Compound  Symmetry  Method  Result
Sr2Rh3PdBi4  P-4m2, #115  r2SCAN+rVV10  plasma frequency 4.00 eV; rms Fermi velocity 5.00 ×10⁵ m/s; resistivity times mean free path 16.1 ×10⁻¹⁶ Ω m²; lowest plasma frequency 2.57 eV; highest plasma frequency 4.55 eV; resistivity times mean free path along best axis 12.5 ×10⁻¹⁶ Ω m²
ordered Sr0.75Ca0.25Al2  R3m, #160  r2SCAN  plasma frequency 5.15 eV; rms Fermi velocity 7.30 ×10⁵ m/s; resistivity times mean free path 14.0 ×10⁻¹⁶ Ω m²; lowest plasma frequency 4.67 eV; highest plasma frequency 5.37 eV; resistivity times mean free path along best axis 12.8 ×10⁻¹⁶ Ω m²
Mg3Ir2Si3  Pnma, #62  r2SCAN  plasma frequency 2.45 eV; rms Fermi velocity 3.76 ×10⁵ m/s; resistivity times mean free path 33.8 ×10⁻¹⁶ Ω m²; lowest plasma frequency 1.67 eV; highest plasma frequency 2.93 eV; resistivity times mean free path along best axis 26.3 ×10⁻¹⁶ Ω m²
TiPd4Zn3  I4/mmm, #139  r2SCAN  plasma frequency 2.75 eV; rms Fermi velocity 3.98 ×10⁵ m/s; resistivity times mean free path 28.8 ×10⁻¹⁶ Ω m²; lowest plasma frequency 2.17 eV; highest plasma frequency 2.99 eV; resistivity times mean free path along best axis 24.3 ×10⁻¹⁶ Ω m²
LaY2RhAl3Si2  Amm2, #38  r2SCAN  plasma frequency 2.62 eV; rms Fermi velocity 4.35 ×10⁵ m/s; resistivity times mean free path 32.4 ×10⁻¹⁶ Ω m²; lowest plasma frequency 2.39 eV; highest plasma frequency 2.99 eV; resistivity times mean free path along best axis 23.2 ×10⁻¹⁶ Ω m²
Ba2MgPt4In3  P-4m2  r2SCAN  plasma frequency 4.33 eV; rms Fermi velocity 6.13 ×10⁵ m/s; resistivity times mean free path 16.8 ×10⁻¹⁶ Ω m²; lowest plasma frequency 3.48 eV; highest plasma frequency 4.69 eV; resistivity times mean free path along best axis 14.0 ×10⁻¹⁶ Ω m²
Fe2Al9  P21/c, #14  r2SCAN  plasma frequency 2.17 eV; rms Fermi velocity 3.03 ×10⁵ m/s; resistivity times mean free path 37.2 ×10⁻¹⁶ Ω m²; lowest plasma frequency 1.80 eV; highest plasma frequency 2.71 eV; resistivity times mean free path along best axis 26.6 ×10⁻¹⁶ Ω m²
Y2Ni3PtAs4  P-4m2, #115  r2SCAN  plasma frequency 3.96 eV; rms Fermi velocity 5.25 ×10⁵ m/s; resistivity times mean free path 17.6 ×10⁻¹⁶ Ω m²; lowest plasma frequency 3.34 eV; highest plasma frequency 4.24 eV; resistivity times mean free path along best axis 14.9 ×10⁻¹⁶ Ω m²
Mn2ScSe3  C2/m, #12  r2SCAN  plasma frequency 0.93 eV; rms Fermi velocity 1.94 ×10⁵ m/s; resistivity times mean free path 120 ×10⁻¹⁶ Ω m²; lowest plasma frequency 0.86 eV; highest plasma frequency 0.97 eV; resistivity times mean free path along best axis 104 ×10⁻¹⁶ Ω m²
K6TiF12  R-3  r2SCAN  plasma frequency 0.27 eV; rms Fermi velocity 0.27 ×10⁵ m/s; resistivity times mean free path 187 ×10⁻¹⁶ Ω m²; lowest plasma frequency 0.25 eV; highest plasma frequency 0.28 eV; resistivity times mean free path along best axis 182 ×10⁻¹⁶ Ω m²
Ti2Pt2Ag  P4/mbm, #127  r2SCAN  plasma frequency 3.63 eV; rms Fermi velocity 3.69 ×10⁵ m/s; resistivity times mean free path 15.3 ×10⁻¹⁶ Ω m²; lowest plasma frequency 3.39 eV; highest plasma frequency 4.05 eV; resistivity times mean free path along best axis 10.3 ×10⁻¹⁶ Ω m²
CaAuSi  C2/m, #12  r2SCAN  plasma frequency 4.28 eV; rms Fermi velocity 6.48 ×10⁵ m/s; resistivity times mean free path 18.9 ×10⁻¹⁶ Ω m²; lowest plasma frequency 3.12 eV; highest plasma frequency 4.76 eV; resistivity times mean free path along best axis 15.8 ×10⁻¹⁶ Ω m²
Ca2AgZn  P21/m, #11  r2SCAN  plasma frequency 4.61 eV; rms Fermi velocity 5.75 ×10⁵ m/s; resistivity times mean free path 14.4 ×10⁻¹⁶ Ω m²; lowest plasma frequency 3.76 eV; highest plasma frequency 5.56 eV; resistivity times mean free path along best axis 10.5 ×10⁻¹⁶ Ω m²
Hf2Cr3Al  R-3m  r2SCAN  plasma frequency 1.60 eV; rms Fermi velocity 1.45 ×10⁵ m/s; resistivity times mean free path 29.9 ×10⁻¹⁶ Ω m²; lowest plasma frequency 1.48 eV; highest plasma frequency 1.81 eV; resistivity times mean free path along best axis 23.3 ×10⁻¹⁶ Ω m²
Y4AgIn3  P4/mmm  r2SCAN  plasma frequency 3.11 eV; rms Fermi velocity 4.06 ×10⁵ m/s; resistivity times mean free path 23.9 ×10⁻¹⁶ Ω m²; lowest plasma frequency 2.80 eV; highest plasma frequency 3.24 eV; resistivity times mean free path along best axis 23.6 ×10⁻¹⁶ Ω m²
Ba2Mg12In7  P-3, #147  r2SCAN  plasma frequency 3.14 eV; rms Fermi velocity 4.66 ×10⁵ m/s; resistivity times mean free path 25.0 ×10⁻¹⁶ Ω m²; lowest plasma frequency 2.70 eV; highest plasma frequency 3.89 eV; resistivity times mean free path along best axis 17.1 ×10⁻¹⁶ Ω m²
Nb8Al  Fmmm, #69  r2SCAN  plasma frequency 3.69 eV; rms Fermi velocity 3.14 ×10⁵ m/s; resistivity times mean free path 12.2 ×10⁻¹⁶ Ω m²; lowest plasma frequency 3.22 eV; highest plasma frequency 3.92 eV; resistivity times mean free path along best axis 11.0 ×10⁻¹⁶ Ω m²
CeRh2Sn2  P4/nmm, #129  r2SCAN  plasma frequency 3.46 eV; rms Fermi velocity 3.91 ×10⁵ m/s; resistivity times mean free path 16.9 ×10⁻¹⁶ Ω m²; lowest plasma frequency 2.40 eV; highest plasma frequency 3.89 eV; resistivity times mean free path along best axis 13.6 ×10⁻¹⁶ Ω m²
CaScPt  P4/nmm  r2SCAN  plasma frequency 3.06 eV; rms Fermi velocity 2.86 ×10⁵ m/s; resistivity times mean free path 16.5 ×10⁻¹⁶ Ω m²; lowest plasma frequency 2.61 eV; highest plasma frequency 3.27 eV; resistivity times mean free path along best axis 14.5 ×10⁻¹⁶ Ω m²
Y5Sb2Te2  Cmce, #64  r2SCAN+rVV10  plasma frequency 1.72 eV; rms Fermi velocity 2.12 ×10⁵ m/s; resistivity times mean free path 39.3 ×10⁻¹⁶ Ω m²; lowest plasma frequency 1.69 eV; highest plasma frequency 1.77 eV; resistivity times mean free path along best axis 37.2 ×10⁻¹⁶ Ω m²
Y6NiRh5  Cmmm, #65  r2SCAN  plasma frequency 3.86 eV; rms Fermi velocity 4.91 ×10⁵ m/s; resistivity times mean free path 18.7 ×10⁻¹⁶ Ω m²; lowest plasma frequency 3.50 eV; highest plasma frequency 4.10 eV; resistivity times mean free path along best axis 17.6 ×10⁻¹⁶ Ω m²
Nb2RhPd6  C2/m, #12  r2SCAN  plasma frequency 3.32 eV; rms Fermi velocity 3.37 ×10⁵ m/s; resistivity times mean free path 16.5 ×10⁻¹⁶ Ω m²; lowest plasma frequency 2.88 eV; highest plasma frequency 3.53 eV; resistivity times mean free path along best axis 14.5 ×10⁻¹⁶ Ω m²
Y2Pd5Pt  Pbam, #55  r2SCAN  plasma frequency 4.41 eV; rms Fermi velocity 4.99 ×10⁵ m/s; resistivity times mean free path 15.2 ×10⁻¹⁶ Ω m²; lowest plasma frequency 4.17 eV; highest plasma frequency 4.57 eV; resistivity times mean free path along best axis 14.0 ×10⁻¹⁶ Ω m²
Zr3RhGa3Ge2  P-62m  r2SCAN  plasma frequency 2.84 eV; rms Fermi velocity 3.10 ×10⁵ m/s; resistivity times mean free path 22.9 ×10⁻¹⁶ Ω m²; lowest plasma frequency 2.20 eV; highest plasma frequency 3.11 eV; resistivity times mean free path along best axis 20.7 ×10⁻¹⁶ Ω m²
Sc2ZnGa2  C2/m, #12  r2SCAN  plasma frequency 2.96 eV; rms Fermi velocity 3.77 ×10⁵ m/s; resistivity times mean free path 23.0 ×10⁻¹⁶ Ω m²; lowest plasma frequency 2.72 eV; highest plasma frequency 3.16 eV; resistivity times mean free path along best axis 21.3 ×10⁻¹⁶ Ω m²
HfVSe4  C2/m, #12  r2SCAN+rVV10  plasma frequency 1.88 eV; rms Fermi velocity 3.55 ×10⁵ m/s; resistivity times mean free path 52.8 ×10⁻¹⁶ Ω m²; lowest plasma frequency 1.16 eV; highest plasma frequency 2.21 eV; resistivity times mean free path along best axis 38.9 ×10⁻¹⁶ Ω m²
La5AlTe4  I4/m  r2SCAN+rVV10  plasma frequency 2.92 eV; rms Fermi velocity 5.02 ×10⁵ m/s; resistivity times mean free path 29.5 ×10⁻¹⁶ Ω m²; lowest plasma frequency 2.75 eV; highest plasma frequency 3.24 eV; resistivity times mean free path along best axis 24.1 ×10⁻¹⁶ Ω m²
ScCu3Zn9  C2/m  r2SCAN  plasma frequency 5.14 eV; rms Fermi velocity 5.96 ×10⁵ m/s; resistivity times mean free path 12.0 ×10⁻¹⁶ Ω m²; lowest plasma frequency 5.00 eV; highest plasma frequency 5.34 eV; resistivity times mean free path along best axis 11.4 ×10⁻¹⁶ Ω m²
BaPtAl4Ge2  R-3m, #166  r2SCAN  plasma frequency 3.69 eV; rms Fermi velocity 5.72 ×10⁵ m/s; resistivity times mean free path 21.9 ×10⁻¹⁶ Ω m²; lowest plasma frequency 3.20 eV; highest plasma frequency 3.91 eV; resistivity times mean free path along best axis 19.5 ×10⁻¹⁶ Ω m²
HfTiCoCu  F-43m, #216  r2SCAN  plasma frequency 3.92 eV; rms Fermi velocity 4.40 ×10⁵ m/s; resistivity times mean free path 15.8 ×10⁻¹⁶ Ω m²; spin polarisation of current 81 %
Mg3Pd2Ga7  C2/c, #15  r2SCAN  plasma frequency 3.70 eV; rms Fermi velocity 5.94 ×10⁵ m/s; resistivity times mean free path 23.3 ×10⁻¹⁶ Ω m²; lowest plasma frequency 2.93 eV; highest plasma frequency 4.06 eV; resistivity times mean free path along best axis 20.1 ×10⁻¹⁶ Ω m²
Sc4Pt2CuAu  R-3m  r2SCAN  plasma frequency 4.84 eV; rms Fermi velocity 5.17 ×10⁵ m/s; resistivity times mean free path 11.5 ×10⁻¹⁶ Ω m²; lowest plasma frequency 4.79 eV; highest plasma frequency 4.86 eV; resistivity times mean free path along best axis 11.4 ×10⁻¹⁶ Ω m²